DFT results

- Au2 Mg1 Se4 Si1 (#121): PET-OMat-S (machine-learned potential) cell volume 408.2 Å³, number of formula units Z 2
- Au2 Co1 La5 (#55): PBEsol cell volume 442.3 Å³, number of atoms in the cell 16
- LiPd2Be15 (P3m1): r²SCAN cell volume 160.9 Å³, number of atoms in the cell 18
- N1 Ta1 Ti1 (#129): r2SCAN+rVV10 cell volume (Z = 2) 75.42 Å³